Q: What does r2SCAN+U give for Mn2Si4O11 in P-1?
A: The Curie point T_c is 6.1 K, the mean-field transition temperature T_MF is 34 K, the θ_CW is -26 K and the bandwidth of the spin-wave dispersion is 4.6 meV.

Task: estimate the r2SCAN+U result for Ba2InMoO6 in R-3m.
Answer: Curie point T_c 12 K, mean-field transition temperature T_MF 16 K, θ_CW 15 K, bandwidth of the spin-wave dispersion 15 meV, spin stiffness D 40 meV Å² and exchange stiffness A 0.11 pJ/m

Q: What does DFT (r2SCAN) give for V3CrMn4 in P4/mmm (remark: may be wrong, to judge by measurements)?
A: The Curie point T_c is 2870 K.

Q: What does r2SCAN+U give for Mn2O3F in Imma?
A: The Curie point T_c is 98 K, the mean-field transition temperature T_MF is 133 K, the θ_CW is 133 K, the bandwidth of the spin-wave dispersion is 31 meV, the spin stiffness D is 37 meV Å² and the exchange stiffness A is 1.8 pJ/m.